DFT results

GGA-PBEsol run on VCrO2 [R-3m] (remark: not the ground state) finished: formation energy = -1.60 eV per atom
GW (G0W0@PBE) run on CaAuAs [P-6m2], +4.5% uniaxial deformation along [1-100] finished: density of states within about 0.2 eV of the Fermi level = 0.213 states/eV per atom, mean Fermi velocity = 5.329 10⁵ m/s
r²SCAN run on Mg2IrPt [P4/mmm] finished: field gradient Vzz (Mg) = 0.13 ×10²¹ V/m², field gradient's asymmetry (Mg) = 0.00, quadrupole coupling size (Mg) = 0.647 MHz, highest NQR line (Mg) = 0.194 MHz
r²SCAN run on Ba4Pd2Ge [I-42d], (001) facet (remark: may be polar) finished: surface energy = 0.49 J/m²
r2SCAN+rVV10 run on Na2SrOsCl8 [P2/m] finished: volume = 26.2 Å³ per atom
r²SCAN run on NaHF [C2/m] finished: lowest optical phonon at the zone centre (negative if imaginary) = 106.0 cm⁻¹, mean electronic relative permittivity = 1.719, long-wavelength refractive index (mean over directions) = 1.311
r²SCAN run on HgCdZn2Te4 [P-4m2] finished: lowest optical phonon at the zone centre (negative if imaginary) = 25.83 cm⁻¹, mean lattice thermal conductivity at 300 K = 2.074 W/(m K), lattice thermal conductivity across the c axis at 300 K = 2.471 W/(m K), mean lattice thermal conductivity at 300 K with a single isotope of each element = 2.099 W/(m K)
Boltzmann equation in r2SCAN run on Ti6Ga2O [Fm-3m] finished: share of the lattice thermal conductivity that is tunnelling between modes at 300 K by the Boltzmann equation in r2SCAN = 2.84 %, ratio of the best direction's lattice thermal conductivity to the worst's at 300 K by the Boltzmann equation in r2SCAN = 1.00, lattice thermal conductivity in its worst direction at 300 K by the Boltzmann equation in r2SCAN = 12.89 W/(m K), mean width of the phonons, as a share of their frequency, at 300 K by the Boltzmann equation in r2SCAN = 0.76 %, mean lattice thermal conductivity in r2SCAN at 300 K = 12.9 W/(m K)